LiBe2MoO4 in R-3m by r2SCAN+U => unit cell volume (hexagonal axes) 212.9 Å³, number of atoms in the cell 24
NbC (columbium carbide) in F-43m by LDA => cell volume V 109.7 Å³, number of atoms in the cell 8